First-principles data

According to GGA-PBEsol, triclinic Rb3KCl8 (rubidium potassium chloride) [#1] has a mean nearest-neighbour (NN) distance of rubidium for a coordination number of 7 of 3.290 Å.